Simulation summary

PBEsol predicts that Ca2ZnO3 (space group Immm) has a unit cell volume (12 atoms) of 148.3 Å³. PBEsol gives Mg3Cu4Al (space group I4/mmm) a unit cell volume of 230.3 Å³ and a number of atoms in the cell of 16. PBEsol gives GaN3Sc2 (space group P-6m2) a unit cell volume (12 atoms) of 149.4 Å³. r2SCAN predicts that CrPt4 (space group I4/m) (remark: not the ground state) has a unit cell volume of 150.2 Å³ and a number of formula units Z of 2.